At the PET-OMat-S (machine-learned potential) level, MgCo4O5 (I-4m2) shows a cell volume V of 245.7 Å³, a number of atoms in the cell of 20 and a volume per atom of 12.29 Å³.
According to PET-OMAD-S (machine-learned potential), Ti<sub>6</sub>Nb<sub>2</sub>Pd<sub>3</sub>Pt (I4mm, tetragonal) has a unit-cell volume of 377.7 Å³, a number of atoms in the cell of 24 and a volume per atom of 15.74 Å³.
According to MACE-MPA-0 (a learned potential that was trained on PBE), at its own relaxed structure and not DFT's, full-Heusler Ru<sub>2</sub>TiGe has a unit cell volume of 224.0 Å³ and a number of atoms in the cell of 16.
At the DFT (PBE) level, MnFe2Pt2Co7 (Pmm2) shows a unit cell volume of 145.9 Å³ and a number of formula units Z of 1.
At the MACE-MPA-0 (machine-learned potential) level, Y<sub>3</sub>RuNi<sub>2</sub> (P4/mmm, tetragonal) shows a unit cell volume (6 atoms) of 118.4 Å³.
At the PET-MAD-S 1.6 (machine-learned potential) level, BaCdZn2 (R3m) shows a unit-cell volume (hexagonal axes, 12 atoms) of 325.1 Å³.
At the vdW-DF3-opt2 level, Mg<sub>2</sub>AgAlTe<sub>4</sub> (I-42m, tetragonal) shows a volume of the unit cell (16 atoms) of 515.8 Å³ and a volume per atom of 32.23 Å³.
At the PET-OMat-S (machine-learned potential) level, Ti2NbSb (P4/mmm) shows a unit cell volume of 73.12 Å³, a number of formula units Z of 1 and a volume per atom of 18.28 Å³.
At the r2SCAN meta-GGA level, Ti<sub>2</sub>HfCN<sub>2</sub> (P-3m1, trigonal) shows a cell volume of 63.15 Å³ and a number of formula units Z of 1.
At the r2SCAN meta-GGA level, Cu<sub>3</sub>RhO<sub>6</sub> (R3, rhombohedral) shows a conventional cell volume (hexagonal axes, 30 atoms) of 291.9 Å³.
At the r2SCAN meta-GGA level, corderoite (Hg<sub>3</sub>S<sub>2</sub>Cl<sub>2</sub>) (I2<sub>1</sub>3, cubic) shows a unit cell volume (Z = 4) of 741.2 Å³.
According to DFT-LDA, In<sub>2</sub>GeSiO<sub>7</sub> (Cm, monoclinic) has a unit cell volume (Z = 2) of 265.7 Å³.
According to HSE06 hybrid DFT, In4AsSb3 (P3m1) has a cell volume V of 267.3 Å³ and a number of formula units Z of 1.
At the r2SCAN meta-GGA level, Ca<sub>4</sub>HfAs<sub>4</sub> (Cmc2<sub>1</sub>, orthorhombic) shows a unit cell volume (Z = 4) of 958.0 Å³.
According to DFT (PBEsol), LaCuGa (P6<sub>3</sub>/mmc, hexagonal) has a volume of the unit cell (6 atoms) of 127.5 Å³.
At the DFT (PBEsol) level, Pb<sub>2</sub>HfSnO<sub>6</sub> (Amm2, orthorhombic) shows a conventional cell volume (Z = 2) of 277.3 Å³.
At the DFT-LDA level, YTlGeI6 (P312) shows a unit cell volume of 350.1 Å³ and a number of formula units Z of 1.
At the r2SCAN meta-GGA level, Sc6As2SeS (Pm) shows a unit cell volume of 211.0 Å³, a number of atoms in the cell of 10 and a volume per atom of 21.10 Å³.
At the DFT (PBEsol) level, YAsTe (P4/nmm, tetragonal) shows a volume of the conventional unit cell of 144.5 Å³ and a number of formula units Z of 2.
According to HSE06 hybrid DFT, MnRh<sub>2</sub> (C2/m, monoclinic) (remark: not the ground state) has a unit-cell volume (12 atoms) of 169.6 Å³.
According to HSE06+D3, NaSiN (R3m) has a volume of the unit cell (hexagonal axes) of 108.3 Å³, a number of formula units Z of 3 and a volume per atom of 12.03 Å³.
At the revTPSS level, ScMoN<sub>2</sub> (Pnma, orthorhombic) shows a unit cell volume of 169.9 Å³, a number of atoms in the cell of 16 and a volume per atom of 10.62 Å³.
At the PBE+U level, Sm2Mn2O7 (Fd-3m) shows a volume of the conventional unit cell (88 atoms) of 1056 Å³.
According to DFT (PBEsol), Zr4PdPt3In8 (I4/mmm) has a unit cell volume (Z = 2) of 617.6 Å³.
According to HSE06 hybrid DFT, cubic Mn<sub>3</sub>Ga (Fm-3m, cubic) (remark: doubtful) has a volume of the unit cell (16 atoms) of 256.3 Å³.
At the r2SCANh level, MoHfWO6 (#1) (remark: not the ground state) shows a cell volume of 162.5 Å³ and a number of formula units Z of 1.
At the optB86b-vdW level, Tl4Ta2S11 (P-1) shows a unit cell volume of 869.4 Å³ and a number of formula units Z of 2.
According to vdW-DF3-opt2, AgI<sub>2</sub>Br<sub>2</sub> (R-3m, rhombohedral) has a volume of the unit cell (hexagonal axes) of 497.0 Å³ and a number of formula units Z of 3.
At the r2SCAN+rVV10 level, UTlNaSe3 (#11) shows a cell volume V (Z = 2) of 335.8 Å³.
At the r2SCAN meta-GGA level, MgZn<sub>7</sub>O<sub>8</sub> (P3m1, trigonal) shows a unit cell volume (16 atoms) of 189.0 Å³.
According to DFT-LDA, Rb<sub>3</sub>Sc<sub>2</sub>AlSb<sub>3</sub>H<sub>3</sub> (R3, rhombohedral) has a volume of the conventional unit cell (hexagonal axes) of 981.0 Å³, a number of formula units Z of 3 and a volume per atom of 27.25 Å³.
According to rVV10, ZrTe<sub>2</sub> (Pa-3, cubic) has a cell volume (12 atoms) of 373.6 Å³.